compound & symmetry & method & result \\
\hline
Sr2NiAs3 (strontium nickel arsenide) & Fmmm, orthorhombic & r2SCAN & 3d orbital population per Ni atom (occupied states) 9.0; occupied Ni 3d band center relative to the Fermi level -1.66 eV; 4s orbital population per As atom (occupied states) 1.7; occupied As 4s band center relative to the Fermi level -10.96 eV; 4p orbital population per As atom (occupied states) 4.0; occupied As 4p band center relative to the Fermi level -2.99 eV \\
La3Pd4As4 (lanthanum palladium arsenide) & Immm, orthorhombic & r2SCAN & 5d orbital population per La atom (occupied states) 2.0; occupied La 5d band center relative to the Fermi level -2.68 eV; 4f orbital population per La atom (occupied states) 0.2; occupied La 4f band center relative to the Fermi level -2.11 eV; 4d orbital population per Pd atom (occupied states) 9.2; occupied Pd 4d band center relative to the Fermi level -3.36 eV \\
NiRuCuSi (nickel ruthenium copper silicide) & F-43m, cubic & r2SCAN & 3p orbital population per Si atom (occupied states) 2.9; occupied Si 3p band center relative to the Fermi level -4.79 eV \\
Ba3RhIn intermetallic & C2/m, monoclinic & r2SCAN & 5p orbital population per Ba atom (occupied states) 6.0; occupied Ba 5p band center relative to the Fermi level -14.02 eV; 4d orbital population per Rh atom (occupied states) 9.1; occupied Rh 4d band center relative to the Fermi level -1.73 eV; 5s orbital population per In atom (occupied states) 1.5; occupied In 5s band center relative to the Fermi level -5.06 eV \\
Ba3SbO & Pm-3m, cubic & r2SCAN+rVV10 & 2p orbital population per O atom (occupied states) 5.3; occupied O 2p band center relative to the Fermi level -4.47 eV \\
Ca2Ir2InGe3 & Cm & r2SCAN & 4s orbital population per Ge atom (occupied states) 1.5; occupied Ge 4s band center relative to the Fermi level -8.85 eV; 4p orbital population per Ge atom (occupied states) 3.0; occupied Ge 4p band center relative to the Fermi level -3.42 eV \\
Ca4RhIn intermetallic & C2/c, monoclinic & r2SCAN & 4d orbital population per Rh atom (occupied states) 9.0; occupied Rh 4d band center relative to the Fermi level -2.00 eV; 5s orbital population per In atom (occupied states) 1.7; occupied In 5s band center relative to the Fermi level -5.27 eV; 5p orbital population per In atom (occupied states) 3.6; occupied In 5p band center relative to the Fermi level -1.18 eV \\
Zn2Ga3 intermetallic & P-3m1, trigonal & r2SCAN & 3d orbital population per Zn atom (occupied states) 9.9; occupied Zn 3d band center relative to the Fermi level -7.83 eV; 4s orbital population per Ga atom (occupied states) 1.4; occupied Ga 4s band center relative to the Fermi level -5.85 eV; 4p orbital population per Ga atom (occupied states) 2.3; occupied Ga 4p band center relative to the Fermi level -3.76 eV \\